With r2SCAN+rVV10 shifted to the HSE06 gap, we obtain for Au1 Fr5 O2 Po1 (P4/mmm, #123) a refractive index at long wavelengths of 2.02, an electronic permittivity of 4.07, a refractive index at 589 nm of 2.15, a birefringence at long wavelengths of 0.088, a birefringence at 589 nm of 0.124 and an onset of direct absorption at 1 per μm of 2.54 eV.